Computed values

Crystal & Space group & System & Method & Remark & Result \\
\hline
orthorhombic Zn2Au5 & #72 & - & DFT (r2SCAN) & - & states at Fermi level with spin-orbit coupling 0.24 per eV per atom \\
As10Sb21Se69 glass (at.%) & - & - & r²SCAN+rVV10 & a learned potential made the glass; this method failed its lab check; its conductivities tend to be low & Allen-Feldman thermal conductivity at 300 K 0.156 W/(m K); thermal diffusivity at 300 K 0.117 mm²/s \\
tetragonal AlCaLiSi2 & #119 & - & DFT (r2SCAN) & - & nearest neighbours (Si–Si) 2.36 Å; nearest neighbours (Al–Si) 2.56 Å; nearest neighbours (Li–Si) 2.56 Å; nearest neighbours (Ca–Si) 3.19 Å \\
rhombohedral AlCoBi2O6 & #146 & - & r²SCAN+U & - & largest longitudinal e 4.98 C/m²; largest longitudinal d 30.7 pC/N; largest shear d 57.0 pC/N; size of hydrostatic d 21.0 pC/N; largest longitudinal g 56.5 mV m/N; largest thickness coupling k2 24.1 % \\
orthorhombic palladium dioxide & #58 & - & r²SCAN with spin–orbit coupling & The undoped crystal's own electrons and holes change the coefficient by 10 μV/K or more up to 10²⁰ per cm³ at 600 K and up to 10²¹ at 900 K, and the second set's often at heavier doping and lower temperature too. Those values, of which some even have their sign reversed, hang on the gap, and on giving electrons and holes the same relaxation time. r2SCAN usually makes a gap too narrow. HSE06 gives these bands a gap of 1.41 eV & undoped conductivity over relaxation time (c, 300 K) 0.00086 ×10¹⁸ per Ω m s; undoped conductivity over relaxation time (c, 600 K) 0.22 ×10¹⁸ per Ω m s; undoped conductivity over relaxation time (c, 900 K) 2.0 ×10¹⁸ per Ω m s \\
orthorhombic tantalum dioxybromide & #63 & - & hybrid DFT (HSE06) & - & computed layer band gap 2.85 eV \\
rhombohedral InAgRb2Cl6 & #148 & - & r²SCAN+rVV10 & - & energy of formation -1.70 eV/atom \\
orthorhombic silica & #20 & - & DFT (r2SCAN) & signs depend on the cell's orientation & ions' part of the Pockels coefficient (r41) -0.06 pm/V; ions' part of the Pockels coefficient (r63) -0.03 pm/V; ions' part of the Pockels coefficient (r52) -0.01 pm/V \\
tetragonal CaSrCs2Sb2 & #115 & - & r²SCAN+rVV10 shifted to the HSE06 gap & - & computed onset above band gap 0.21 eV; onset of direct absorption at 10 per μm 2.55 eV; direct absorption at 589 nm 0.00 per μm; efficiency of an ideal solar cell 0.5 μm thick by direct absorption 13.5 % \\
rhombohedral Ga4InP2As3 & #160 & (0001) biaxial strain, ε = +2.4% & MACE-MPA-0 (machine-learned potential) & - & lowest optical phonon at the zone centre (negative if imaginary) 40.23 cm⁻¹ \\
triclinic Ga8Te2Se5S & #1 & Bi replacing Te (site 2 of 2), substitution level 1/4 & r²SCAN+D3(BJ) & doubtful: the moment doesn't fit the electron count, so bands are partly filled on this k-mesh & net spin moment of the cell 0.556 μB; largest spin moment on one atom 0.142 μB \\
tetragonal Sn10Y11 & #139 & - & DFT (r2SCAN) & - & bulk modulus 67 GPa \\
monoclinic Sn4Cu2Ba3 & #12 & - & DFT (r2SCAN) & - & shear modulus 24.8 GPa; Young's modulus 62.3 GPa; Poisson ratio 0.26; density 5.85 g/cm³; hydrostatic bulk modulus 41.3 GPa; universal anisotropy index 0.14 \\
NdPt & Pnma & - & DFT (r2SCAN) & - & states at the Fermi level 0.53 per eV per atom \\
cubic GaCr2Se4 & #227 & - & DFT-PBEsol & - & density of states within about 0.4 eV of the Fermi level 0.363 states/eV per atom; spin polarisation near the Fermi level 16.03 %; largest spin moment on one atom 2.976 μB \\
tetragonal Al2PdHf & #123 & - & SevenNet-0 (machine-learned potential) & - & bulk modulus 132 GPa \\